Calculated properties

SrLaMnFeO6 in #51; r2SCAN+U; total magnetic moment per formula unit: 0.00 μB
W2Rh3Co3 in #38; DFT-PBEsol (remark: other calculations of this phase find no net moment); total magnetic moment per formula unit: 1.49 μB
BaTiTeO6 in P-31c; DFT-r2SCAN; total magnetic moment per formula unit: 0.00 μB
La6TeI10 in #2; r2SCAN+rVV10; total magnetic moment per formula unit: 0.00 μB
Ni7Si in P4/mmm; DFT-r2SCAN (remark: the magnetic order is undecided); total magnetic moment per formula unit: 3.47 μB
FeSO4F in C2/c; DFT-r2SCAN (remark: not the ground state); total magnetic moment per formula unit: 5.00 μB
Cs4Rb4AuTl6In5 in #148; r2SCAN+rVV10; total magnetic moment per formula unit: 0.00 μB
LaLuOs4B4 in #22; DFT-r2SCAN; total magnetic moment per formula unit: 0.00 μB
ScPt in P213; DFT-r2SCAN; total magnetic moment per formula unit: 0.00 μB
HfVSe4 in P4/mmm; r2SCAN+rVV10 (remark: another spin order may be lower); total magnetic moment per formula unit: 2.05 μB
TlSbB2O6 in Ama2; DFT-r2SCAN; total magnetic moment per formula unit: 0.00 μB
TiMoN2 in P63/mmc; r2SCANh; total magnetic moment per formula unit: 0.63 μB
TaWO2F4 in #87; r2SCAN+U; total magnetic moment per formula unit: 0.00 μB
La2HfTe5 in C2/m; r2SCAN+rVV10; total magnetic moment per formula unit: 0.00 μB
BaIn2Te4 in #66; r2SCANh; total magnetic moment per formula unit: 0.00 μB
PtAg in P63/mmc; DFT-r2SCAN; total magnetic moment per formula unit: 0.00 μB
MoCoNi in I4mm; DFT-PBEsol (remark: another spin order may be lower); total magnetic moment per formula unit: 1.14 μB
Y3Ru4Zn2Sn5 in #71; DFT-r2SCAN; total magnetic moment per formula unit: 0.00 μB
Ce2PBr2 in #164; r2SCAN+rVV10; total magnetic moment per formula unit: 2.20 μB
bixbyite Ga2O3; r2SCAN+U; total magnetic moment per formula unit: 0.00 μB
CsLu2Cu3Se5 in #63; DFT-r2SCAN; total magnetic moment per formula unit: 0.00 μB
ReMn3Ru2Si3 in #38; DFT-PBE (remark: another spin order may be lower); total magnetic moment per formula unit: 10.51 μB
Sr2RuSnO6 in #123; DFT-HSE06 (remark: doubtful: the run may have ended in a false, metastable or unconverged electronic or spin state); total magnetic moment per formula unit: 0.12 μB
Mg2CrWO6 in #146; DFT-PBE; total magnetic moment per formula unit: 4.0 μB